{"formula": "SnO2", "sg": "Pbca", "xc": "MACE-MPA-0 (machine-learned potential)", "unit cell volume [Å³]": 313.9, "number of atoms in the cell": 24}
{"formula": "La4MgCa5", "sg": "P2/m", "xc": "HSE", "unit cell volume (Z = 1) [Å³]": 396.3}
{"formula": "Au3B2", "sg": "R-3c", "xc": "vdW-DF-C09", "volume of the unit cell (hexagonal axes, Z = 6) [Å³]": 403.2, "volume per atom [Å³]": 13.44}
{"formula": "RuCuZn3", "sg": "Cmcm", "xc": "r²SCAN", "volume of the conventional unit cell (Z = 4) [Å³]": 262.8, "volume per atom [Å³]": 13.14}
{"formula": "SnMo2O5", "sg": "P21/c", "xc": "r2SCAN+rVV10", "volume of the conventional unit cell [Å³]": 830.1, "number of formula units Z": 8, "volume per atom [Å³]": 12.97}
{"formula": "PdSr", "sg": "Cmcm", "xc": "SG4", "unit cell volume [Å³]": 212.0, "number of atoms in the cell": 8}
{"formula": "NiIr2Ti3Si3", "sg": "P-62m", "xc": "MACE-MPA-0 (machine-learned potential)", "unit cell volume (9 atoms) [Å³]": 125.9}
{"formula": "Zr2WHfSi4", "sg": "Pm", "xc": "SCAN", "volume of the conventional unit cell (8 atoms) [Å³]": 130.0}
{"formula": "Al2Ge2O7", "sg": "Fd-3m", "xc": "r²SCAN", "cell volume V [Å³]": 812.0, "number of formula units Z": 8}
{"formula": "VN (vanadium nitride)", "sg": "P63mc", "xc": "PET-MAD-S 1.6 (machine-learned potential)", "unit cell volume (Z = 2) [Å³]": 42.63}
{"formula": "TiRh4Zn2Al", "sg": "P4/mmm", "xc": "PET-OMat-S (machine-learned potential)", "volume of the unit cell [Å³]": 111.2, "number of formula units Z": 1}
{"formula": "TcCoSr2O6", "sg": "I4/m", "xc": "r²SCAN", "remark": "not the ground state", "unit cell volume (20 atoms) [Å³]": 240.0}
{"formula": "chalcopyrite copper aluminum diselenide", "sg": "I-42d", "xc": "DFT-LDA", "unit-cell volume (16 atoms) [Å³]": 331.7}
{"formula": "3C-germanium carbide", "xc": "GFN1-xTB (tight binding)", "conventional cell volume [Å³]": 99.36, "number of formula units Z": 4}
{"formula": "CdAg2GeS3Se", "sg": "Cm", "xc": "HSE", "unit cell volume (Z = 2) [Å³]": 384.7}
{"formula": "ZrSe", "sg": "P63/mmc", "xc": "r²SCAN", "cell volume [Å³]": 79.88, "number of formula units Z": 2}
{"formula": "Ga2PbS4", "sg": "I4", "xc": "r2SCAN+rVV10", "unit cell volume [Å³]": 323.0, "number of atoms in the cell": 14}
{"formula": "GaInAg2F6", "sg": "C2/m", "xc": "HSE", "cell volume V [Å³]": 305.8, "number of formula units Z": 2}
{"formula": "NbSiSb", "sg": "I4/mmm", "xc": "r²SCAN", "unit cell volume (Z = 4) [Å³]": 220.9}
{"formula": "Co3CrP2", "sg": "P21/m", "xc": "r²SCAN", "unit-cell volume (Z = 2) [Å³]": 132.8, "volume per atom [Å³]": 11.07}
{"formula": "NiLi2O2", "sg": "R-3m", "xc": "r2SCAN+U+rVV10", "volume of the conventional unit cell (hexagonal axes) [Å³]": 620.2, "number of formula units Z": 15, "volume per atom [Å³]": 8.270}
{"formula": "Zr2CN", "sg": "Fd-3m", "xc": "PET-OMAD-S (machine-learned potential)", "unit-cell volume (Z = 16) [Å³]": 783.8}
{"formula": "Ga2InTeSSe", "sg": "Cm", "xc": "r2SCAN+rVV10+SOC", "volume of the conventional unit cell (24 atoms) [Å³]": 662.2, "volume per atom [Å³]": 27.59}
{"formula": "Fe6AlGaSi4", "sg": "P6/mmm", "xc": "PET-OMat-S (machine-learned potential)", "unit cell volume [Å³]": 161.8, "number of formula units Z": 1}